* BaBiCaF (P4/nmm, #129): GGA-PBEsol unit-cell volume (Z = 2) 235.6 Å³
* Si4TaW (Cmme, #67): r²SCAN unit-cell volume 334.9 Å³, number of atoms in the cell 24, volume per atom 13.95 Å³